Simulation summary

Hg7Cu in Fmmm, No. 69 | PBEsol | calculated band-gap energy: 0.00 eV
BaNiSbH2 in P63/mmc, No. 194 | r2SCAN | optical absorption per unit volume of a small spherical particle in water between 400 and 700 nm: 26 μm²/μm³ | optical absorption per unit volume of a small spherical particle in water between 700 and 1350 nm: 14 μm²/μm³
NbAgAu4 in P4/mmm | r2SCAN | Fermi-level DOS including spin-orbit effects: 0.46 per eV per atom
IrAu2Sn4 in C2/m, No. 12 | r2SCAN | width of the hyperbolic frequency range: 0.00 eV | interband ε2 averaged over 800–2500 nm: 42
amorphous O66.67Zr33.33, Br interstitial (Br_{i}), averaged over sites, EF = E_VBM, chemical potential from solid Br2 | r2SCAN (remark: the same calculation in HSE06 failed its lab check; a learned potential made the glass) | E_form for charge state +1: 0.77 eV | E_form for charge state 0: 2.44 eV | E_form for charge state -1: 3.14 eV
Ca8AuIn2 in C2/m, No. 12 | r2SCAN | atomic volume: 32.3 Å^3/atom
C9H11Cl3N2O3 in P-1, No. 2 | r²SCAN+rVV10 | average volume of carbon atoms by Bader partitioning: 7.7 Å³ | average volume of hydrogen atoms by Bader partitioning: 5.7 Å³ | average volume of oxygen atoms by Bader partitioning: 15.5 Å³ | average volume of nitrogen atoms by Bader partitioning: 17.2 Å³ | average volume of chlorine atoms by Bader partitioning: 29.1 Å³
Na3PtGa3O8 in R-3m | r²SCAN shifted to the HSE06 gap | photon energy at which the direct absorption coefficient reaches 1 μm⁻¹: 5.04 eV | calculated E_onset − Eg: 0.71 eV | photon energy at which the direct absorption coefficient reaches 10 μm⁻¹: 5.79 eV | 589 nm absorption coefficient due to k-conserving transitions: 0.00 per μm | ideal solar cell efficiency for a 0.5 μm thick absorber with direct absorption only: 0.0 %